| Compound | Space group | Case | Method | Remark | Result |
|---|---|---|---|---|---|
| Bi12SnO20 | No. 197 | Sn on the Bi site (SnBi) | HSE06 | - | E(+/−) - E_VBM 2.18 eV; E_CBM - E(+/−) 1.34 eV |
| CuHg2InS4 | No. 31 | In on the Cu site (InCu) | HSE06 | further charges may be stable | E(2+/+) - E_VBM 0.71 eV; E_CBM - E(2+/+) 0.01 eV; E(+/0) - E_VBM 0.72 eV; E_CBM - E(+/0) 0.00 eV |